According to r2SCAN+rVV10, NiSc6Br10 (space group P-1, no. 2) has a conduction-band effective mass at 18° from [10−1] of 0.89 m_e, a conduction-band effective mass at 7° from [1−10] of 1.1 m_e and a conduction-band effective mass at 14° from [111] of 1.6 m_e.